{"compound": "orthorhombic TiNb", "space_group": "Cmmm, #65", "method": "DFT-PBEsol", "volume of the conventional unit cell (Z = 2) [Å³]": 67.49}
{"compound": "tetragonal TiNiAu", "space_group": "P4/nmm, #129", "method": "vdW-DF-cx", "volume of the conventional unit cell [Å³]": 85.92, "number of formula units Z": 2, "volume per atom [Å³]": 14.32}
{"compound": "orthorhombic Ba2Ag", "space_group": "Amm2, #38", "method": "MS-B86bl", "volume of the conventional unit cell (Z = 2) [Å³]": 293.6}
{"compound": "PdAu4", "space_group": "Immm", "method": "DFT (r2SCAN)", "volume of the conventional unit cell (Z = 2) [Å³]": 169.7, "volume per atom [Å³]": 16.97}
{"compound": "tetragonal MgSc4Zr", "space_group": "P4/mmm, #123", "method": "hybrid DFT (HSE06)", "volume of the conventional unit cell [Å³]": 145.5, "number of formula units Z": 1}
{"compound": "rhombohedral TaW4", "space_group": "R-3m, #166", "method": "DFT (r2SCAN)", "volume of the conventional unit cell (hexagonal axes) [Å³]": 243.5, "number of formula units Z": 3}
{"compound": "Pb2ScSbO6", "space_group": "R3", "method": "hybrid DFT (HSE06)", "volume of the conventional unit cell (hexagonal axes, Z = 3) [Å³]": 403.8}
{"compound": "Si2GeSn", "space_group": "P3m1", "method": "DFT-PBE", "volume of the conventional unit cell [Å³]": 98.97, "number of formula units Z": 1, "volume per atom [Å³]": 24.74}
{"compound": "Sr2BiSbO2Te3", "space_group": "Cm", "method": "DFT (r2SCAN)", "volume of the conventional unit cell (18 atoms) [Å³]": 506.9}
{"compound": "SrAl2B2Se7", "space_group": "R32", "method": "PBE+D3(BJ)", "volume of the conventional unit cell (hexagonal axes, Z = 3) [Å³]": 1116}
{"compound": "Al4PAs3", "space_group": "P-4m2", "method": "DFT (r2SCAN)", "volume of the conventional unit cell [Å³]": 178.2, "number of formula units Z": 1}
{"compound": "rhombohedral In4Ga3N7", "space_group": "R3m, #160", "method": "DFT-PBE", "volume of the conventional unit cell (hexagonal axes, 42 atoms) [Å³]": 597.7, "volume per atom [Å³]": 14.23}
{"compound": "monoclinic Ca2PbIrO6", "space_group": "P2_1, #4", "method": "DFT (r2SCAN)", "volume of the conventional unit cell (Z = 2) [Å³]": 265.8, "volume per atom [Å³]": 13.29}
{"compound": "hexagonal BaZnGeO4", "space_group": "P6_3, #173", "method": "r2SCAN+rVV10", "volume of the conventional unit cell [Å³]": 651.4, "number of formula units Z": 6, "volume per atom [Å³]": 15.51}
{"compound": "tetragonal SrGeO4H2", "space_group": "I-42d, #122", "method": "DFT (r2SCAN)", "volume of the conventional unit cell [Å³]": 361.3, "number of atoms in the cell": 32}
{"compound": "hexagonal WMoS2Se2", "space_group": "P-6m2, #187", "method": "PBE+D3(BJ)", "volume of the conventional unit cell [Å³]": 111.2, "number of atoms in the cell": 6}